DFT results

[PBEsol+DMFT] Ni₂Co [Fmmm]: Sommerfeld coefficient γ = 75.00 mJ/(mol K²)
[PBEsol+DMFT] HfZr2Ni4Ge4 [Immm], +1% uniaxial strain along [100]: Sommerfeld coefficient γ = 11.20 mJ/(mol K²)